When AgAsF4 (P4/mmm) is calculated with r2SCAN meta-GGA, the unit cell volume (6 atoms) is 78.22 Å³ and the volume per atom is 13.04 Å³. When monoclinic TiCl₄ (No. 14) is calculated with HSE06+D3, the unit cell volume (20 atoms) is 578.2 Å³ and the volume per atom is 28.91 Å³. When LiBaH3 (Pm-3m) is calculated with r²SCAN+rVV10, the unit cell volume (Z = 1) is 63.05 Å³. When Cu5O5N (P-1) is calculated with r²SCAN+U+rVV10, the unit cell volume is 250.6 Å³, the number of atoms in the cell is 22 and the volume per atom is 11.39 Å³. When rh-In₂O₃ is calculated with DFT-LDA, the unit cell volume (hexagonal axes) is 369.4 Å³, the number of atoms in the cell is 30 and the volume per atom is 12.31 Å³. When cubic CdZnIn₄O₈ (No. 216) is calculated with DFT (PBEsol), the unit cell volume is 741.2 Å³ and the number of atoms in the cell is 56. When tetragonal Ti₃MoC₄ (No. 139) is calculated with PET-OMAD-S (machine-learned potential), the unit cell volume (Z = 2) is 158.4 Å³. We ran r2SCAN meta-GGA on tetragonal Rb₂HfBrI₅ (No. 107) and found that its unit cell volume is 768.9 Å³ and its number of atoms in the cell is 18.